crystal; space group; functional; result
URh2Ge2; P4/nmm; DFT (r2SCAN); ρλ product along the least favorable axis 41.0 ×10⁻¹⁶ Ω m²
IrSc2Si2; No. 127; DFT (r2SCAN); ρλ product along the least favorable axis 21.0 ×10⁻¹⁶ Ω m²
ZnRuSb6; No. 12; r²SCAN+rVV10; ρλ product along the least favorable axis 48.0 ×10⁻¹⁶ Ω m²
Y3PN5; No. 140; DFT (r2SCAN); "ρλ product along the least favorable axis 22.8 ×10⁻¹⁶ Ω m²; current spin polarization -57 %"
GaIr5Fe4; No. 123; DFT (r2SCAN); ρλ product along the least favorable axis 158 ×10⁻¹⁶ Ω m²
Ba2SrIn2; P-3m1; DFT (r2SCAN); ρλ product along the least favorable axis 185 ×10⁻¹⁶ Ω m²
PtSrN; No. 131; DFT (r2SCAN); ρλ product along the least favorable axis 302 ×10⁻¹⁶ Ω m²
La2NiRhZn4; Amm2; DFT (r2SCAN); ρλ product along the least favorable axis 24.9 ×10⁻¹⁶ Ω m²
In9Pt2Ba3; No. 71; DFT (r2SCAN); ρλ product along the least favorable axis 40.7 ×10⁻¹⁶ Ω m²
ZnZr2Y; No. 71; DFT (r2SCAN); ρλ product along the least favorable axis 25.7 ×10⁻¹⁶ Ω m²
Bi8Rh3Y4; No. 115; r²SCAN+rVV10; "ρλ product along the least favorable axis 91.4 ×10⁻¹⁶ Ω m²; current spin polarization 12 %"
Y6SbP2Se3; No. 12; DFT (r2SCAN); ρλ product along the least favorable axis 42.4 ×10⁻¹⁶ Ω m²